{"formula": "cubic Ba₄Re₆O₁₉", "sg": "I23, #197", "xc": "r2SCAN", "average QTAIM charge of Ba [e]": 1.63, "average QTAIM charge of Re [e]": 2.49, "average QTAIM charge of O [e]": -1.13}
{"formula": "Ca3Pt3Ge", "sg": "C2/m", "xc": "r2SCAN", "abs. cross section per particle volume (small sphere in water, 400–700 nm) [μm²/μm³]": 21, "abs. cross section per particle volume (small sphere in water, 700–1350 nm) [μm²/μm³]": 6.7}
{"formula": "tetragonal RbKCdO₂", "sg": "I4mm, #107", "xc": "r2SCAN+D3(BJ)", "remark": "doubtful: it includes the strain energy of another functional's geometry", "formation energy per atom [eV per atom]": -1.24}
{"formula": "triclinic CuNi₉O₁₀", "sg": "P-1, #2", "case": "at 300 K", "xc": "r2SCAN+U", "heat-carrier mean free path (median) [nm]": 47, "median speed of heat-carrying phonons [km/s]": 3.5, "median relaxation time τ of the heat carriers [ps]": 11}
{"formula": "CaMg2P2", "sg": "P-3m1", "xc": "r2SCAN+U ΔSCF, scaled to measurement", "estimated lowest 4f→5d absorption energy of Ce³⁺ [eV]": 2.04}
{"formula": "NaMnF3", "sg": "Pnma", "xc": "r2SCAN0", "bulk modulus [GPa]": 71}
{"formula": "monoclinic BaAl₂Ge₂O₈", "sg": "C2/c, #15", "case": "Tb_Ba center, in the growth that favours it most", "xc": "r2SCAN with HSE06 band edges", "formation energy in the -1 charge state with the Fermi level at the valence band maximum [eV]": 7.27}
{"formula": "trigonal Hf₃ZrC₂Sn₂", "sg": "P3m1, #156", "xc": "PBEsol", "wavenumber of the lowest-lying optical phonon at the Brillouin zone centre (negative if imaginary) [cm-1]": 56.26}
{"formula": "Zr4Ru3Pd", "sg": "Pmmm", "xc": "r2SCAN", "distance between the nearest zirconium and ruthenium atoms [Å]": 2.79, "distance between the nearest zirconium and palladium atoms [Å]": 2.84}
{"formula": "tetragonal ThBiSb", "sg": "P4/nmm, #129", "xc": "r2SCAN+rVV10", "DOS(EF) (with SOC) [per eV per atom]": 0.30}
{"formula": "monoclinic Y₂Te", "sg": "C2/m, #12", "xc": "r2SCAN+rVV10", "average QTAIM atomic volume of Y [Å3]": 24.2, "average QTAIM atomic volume of Te [Å3]": 39.0}
{"formula": "orthorhombic CsRbGa₂As₂O₇", "sg": "Imm2, #44", "xc": "r2SCAN", "formation energy per atom [eV per atom]": -1.83}
{"formula": "Ti2Ir3CuSi4", "sg": "P-4m2", "xc": "OFR2", "cell volume per atom [Å3/atom]": 14.6}
{"formula": "rhombohedral Y₃Cd₂Al₇", "sg": "R-3m, #166", "xc": "LDA", "remark": "doubtful: it includes the strain energy of another functional's geometry", "formation energy per atom [eV per atom]": -0.40}
{"formula": "tetragonal Ba₂SrAg₃O₆", "sg": "P4/mmm, #123", "xc": "r2SCAN", "cell volume per atom [Å3/atom]": 17.3}
{"formula": "triclinic InPSe₃S", "sg": "P1, #1", "xc": "r2SCAN and r2SCAN+rVV10", "static dielectric constant κ": 9.6}
{"formula": "La2PtCu3Ge4", "sg": "P-4m2", "xc": "r2SCAN", "bulk modulus [GPa]": 108}
{"formula": "corundum-type Ir₂O₃", "xc": "r2SCAN", "cell volume per atom [Å3/atom]": 11.0}
{"formula": "ScTiCo", "sg": "P-62m", "xc": "r2SCAN", "formation energy per atom [eV per atom]": -0.17}
{"formula": "cubic EuB₆", "sg": "Pm-3m, #221", "xc": "HSEsol", "bulk modulus [GPa]": 159, "experimental value": "bulk modulus 157 GPa (single crystal, 298 K, X-ray compression)"}
{"formula": "MnPtO4", "sg": "C2/m", "xc": "r2SCAN+D3(BJ)", "⟨dNN⟩ (Pt site, 6-fold coordination) [Å]": 2.020}
{"formula": "cubic SrLaAuZn", "sg": "F-43m, #216", "xc": "r2SCAN", "plasma energy [eV]": 4.23, "Fermi-surface rms average of vF [×10⁵ m/s]": 5.29, "λ × ρ0 [×10⁻¹⁶ Ω m²]": 15.5}
{"formula": "NbRh2Pd", "sg": "P4/mmm", "xc": "HSE06", "wavenumber of the lowest-lying optical phonon at the Brillouin zone centre (negative if imaginary) [cm-1]": 97.25}
{"formula": "monoclinic AgGa₅Al₆", "sg": "C2/m, #12", "xc": "r2SCAN", "single-crystal elastic constant C11 [GPa]": 102, "single-crystal elastic constant C12 [GPa]": 63.0, "single-crystal elastic constant C13 [GPa]": 71.9, "single-crystal elastic constant C22 [GPa]": 94.3, "single-crystal elastic constant C23 [GPa]": 70.0, "single-crystal elastic constant C33 [GPa]": 90.2}